First-principles data

cesium cerium uranium sulfide (Cs2Ce2US6) (space group C2/m); r2SCAN+rVV10; b-axis hole effective mass 24 m0; a-axis hole mass m_h,a 42 m0
lead yttrium manganese telluride (PbYMn2Te8) (space group P4mm); r2SCAN+rVV10; volume per atom 31.6 Å3/atom
intermetallic MnGa4 (space group Im-3m); OFR2; net magnetic moment μ 0.00 μB per atom
potassium copper rhenium oxide (KCuRe2O8) (space group P-3); r2SCAN with spin–orbit coupling; spin splitting of the valence band 0.00 meV; valence-band spin-splitting strength α_v 0.00 eV Å; spin splitting of the conduction band 0.00 meV; conduction band spin splitting parameter α_c 0.00 eV Å
intermetallic Co2Ir (space group Cmcm); r2SCAN; volume per atom 12.2 Å3/atom
AuPS4 (space group P-1), Br on S's site, site 2i at 0.33 0.97 0.83; r2SCAN+rVV10 with HSE06 band edges; charge-state transition level (0/+) referenced to the VBM 0.78 eV; charge-state transition level (0/+) under the CBM 1.08 eV; charge-state transition level (-/0) referenced to the VBM 1.46 eV; charge-state transition level (-/0) under the CBM 0.40 eV
cesium sodium silver fluoride (Cs2NaAgF6) (space group Fm-3m), 300 K; r2SCAN; upper cut-off frequency enclosing 50% of the integrated spectral thermal conductivity κ(ω) 36 cm⁻¹; upper cut-off frequency enclosing 90% of the integrated spectral thermal conductivity κ(ω) 82 cm⁻¹
K4Pa3USe8 (space group R-3m); r2SCAN+rVV10; electronic density of states N(E_F) with SO coupling 0.54 per eV per atom